Calculated properties

Crystal	Space group	Functional	Result
orthorhombic In₄S₃	Pnnm, #58	r2SCAN+rVV10	unit cell volume (Z = 4) 709.2 Å³
tetragonal Ti₂Si	I4/mcm, #140	r²SCAN	conventional cell volume 185.1 Å³; number of atoms in the cell 12
wurtzite GaSb	-	GGA-PBE	volume of the unit cell 120.0 Å³; number of atoms in the cell 4
orthorhombic RuPoSe	Pca2₁, #29	optB86b-vdW	unit cell volume (Z = 4) 254.6 Å³
tetragonal Ti₇TaAu₈	P4mm, #99	r²SCAN	cell volume (Z = 1) 270.2 Å³
trigonal Ga₃AlTeSe₃	P3m1, #156	r2SCAN+D3(BJ)	unit-cell volume (16 atoms) 416.8 Å³
HfPdGa	P-6m2	HSE	unit cell volume 51.11 Å³; number of atoms in the cell 3
PbSe3	P21/m	r2SCAN+rVV10	unit cell volume 230.2 Å³; number of formula units Z 2; volume per atom 28.78 Å³
MgCd2ZnS4	P3m1	PET-OMat-S (machine-learned potential)	unit cell volume 382.1 Å³; number of formula units Z 2; volume per atom 23.88 Å³
MnAsS4	C2/m	r2SCAN+rVV10	unit cell volume 230.1 Å³; number of atoms in the cell 12; volume per atom 19.18 Å³
Sr5Ag	P4/mmm	DFT-LDA	conventional cell volume (Z = 1) 234.1 Å³
orthorhombic Bi₂PbHfO₆	Pmm2, #25	MACE-MPA-0 (machine-learned potential)	unit cell volume (10 atoms) 183.7 Å³
rhombohedral HgMg₄SSe₄	R3m, #160	HSE	cell volume V (hexagonal axes, 30 atoms) 786.9 Å³
orthorhombic ZrFePd	Imma, #74	PET-OMat-S (machine-learned potential)	unit cell volume 195.1 Å³; number of formula units Z 4
Fe2CrO6	R3m	r2SCAN+U	unit cell volume (hexagonal axes) 706.9 Å³; number of formula units Z 6
tetragonal Ir₂Ag₂AlAs	P4mm, #99	GGA-PBEsol	unit-cell volume 99.45 Å³; number of formula units Z 1